Computed values

According to DFT (r2SCAN), cubic CTi has a resistivity at 300 K of a square wire 8 nm wide in r2SCAN of 31.8 μΩ cm.
According to DFT (PBEsol), B1 MgO (+2% (111) biaxial strain, out-of-plane dimension fixed) has a theoretical smallest direct gap of 4.176 eV. Experiment gives unstrained MgO (Fm-3m) a band gap of 7.8 eV (direct).